Computed values

We ran PBEsol on YAuO2 in #194 (in the YAgO2 lattice) and found that its elastic constant C33 is 293.1 GPa, its elastic constant C44 is 12.87 GPa and its Poisson's ratio from the Hill-averaged bulk and shear moduli is 0.378.

When GaAl2N3 in #119 is calculated with PBEsol, the elastic constant C33 is 276.9 GPa, the elastic constant C44 is 167.5 GPa, the Poisson's ratio from the Hill-averaged bulk and shear moduli is 0.259, the HV (empirical estimate) is 17.15 GPa, the polycrystalline longitudinal sound velocity is 9.062 km/s and the transverse sound velocity vt of the polycrystalline aggregate is 5.169 km/s.

We ran PBEsol on GaBAs2 in #160 (ε_biax = +1.6% in the (0001) plane) and found that its elastic constant C33 is 213.7 GPa, its elastic constant C44 is 58.33 GPa, its energy relative to the unstrained structure is 4.979 meV/atom, its average of the two in-plane principal stresses (tension taken as positive) is 3.054 GPa, its Poisson's ratio from the Hill-averaged bulk and shear moduli is 0.204 and its polycrystalline longitudinal sound velocity is 5.645 km/s.

We ran PBEsol on CuAu-ordered Ga0.5Al0.5N and found that its elastic constant C33 is 274.1 GPa, its elastic constant C44 is 162.2 GPa, its Poisson's ratio from the Hill-averaged bulk and shear moduli is 0.259, its HV (empirical estimate) is 16.84 GPa, its polycrystalline longitudinal sound velocity is 8.506 km/s and its transverse sound velocity vt of the polycrystalline aggregate is 4.851 km/s.

We ran PBEsol on LaLuO3 (lanthanum lutetium oxide) in #156 and found that its elastic constant C33 is 158.7 GPa, its elastic constant C44 is 73.50 GPa, its Poisson's ratio from the Hill-averaged bulk and shear moduli is 0.397, its polycrystalline longitudinal sound velocity is 4.565 km/s, its transverse sound velocity vt of the polycrystalline aggregate is 1.886 km/s and its elastic Debye temperature θD is 262.9 K.

When GaAlBAs3 in #156 is calculated with PBEsol, the elastic constant C33 is 196.2 GPa, the elastic constant C44 is 43.71 GPa, the Poisson's ratio from the Hill-averaged bulk and shear moduli is 0.247, the HV (empirical estimate) is 7.572 GPa, the polycrystalline longitudinal sound velocity is 5.654 km/s and the transverse sound velocity vt of the polycrystalline aggregate is 3.277 km/s.

We ran PBEsol on ordered CdS0.5Te0.5 in #115 (ε_biax = +1.5% in the (001) plane) and found that its elastic constant C33 is 54.23 GPa, its elastic constant C44 is 19.98 GPa, its energy relative to the unstrained structure is 1.727 meV/atom, its average of the two in-plane principal stresses (tension taken as positive) is 0.636 GPa, its Poisson's ratio from the Hill-averaged bulk and shear moduli is 0.358 and its polycrystalline longitudinal sound velocity is 3.540 km/s.

We ran PBEsol on KLiSe in #129 and found that its elastic constant C33 is 39.67 GPa, its elastic constant C44 is 13.77 GPa, its Poisson's ratio from the Hill-averaged bulk and shear moduli is 0.243, its polycrystalline longitudinal sound velocity is 4.058 km/s, its transverse sound velocity vt of the polycrystalline aggregate is 2.363 km/s and its elastic Debye temperature θD is 271.3 K.

When RuIrCuPt in #99 is calculated with r²SCAN, the elastic constant C33 is 350.9 GPa, the elastic constant C44 is 145.8 GPa, the free-carrier plasma energy averaged over all directions is 5.928 eV, the ħω_p,ab is 6.299 eV, the intraband plasma frequency ωp (E ∥ c) is 5.104 eV and the ρ × λ (directional average) is 8.014 10⁻¹⁶ Ω m².

When TiNb2N3 in P-6m2 is calculated with r²SCAN, the elastic constant C33 is 796.4 GPa, the elastic constant C44 is 157.6 GPa, the free-carrier plasma energy averaged over all directions is 2.703 eV, the ħω_p,ab is 3.161 eV, the intraband plasma frequency ωp (E ∥ c) is 1.390 eV and the ρ × λ (directional average) is 21.10 10⁻¹⁶ Ω m².

When 2H-copper indium oxide is calculated with PBEsol, the elastic constant C33 is 336.9 GPa, the elastic constant C44 is 17.13 GPa, the Poisson's ratio from the Hill-averaged bulk and shear moduli is 0.376, the polycrystalline longitudinal sound velocity is 5.363 km/s, the transverse sound velocity vt of the polycrystalline aggregate is 2.393 km/s and the elastic Debye temperature θD is 336.0 K.

We ran PBEsol on ZnGeN2 (zinc germanium dinitride) in #166 (ε_biax = -1% in the (0001) plane) and found that its elastic constant C33 is 444.3 GPa, its elastic constant C44 is 58.36 GPa, its energy relative to the unstrained structure is 3.667 meV/atom, its average of the two in-plane principal stresses (tension taken as positive) is -5.538 GPa, its Poisson's ratio from the Hill-averaged bulk and shear moduli is 0.297 and its polycrystalline longitudinal sound velocity is 7.155 km/s.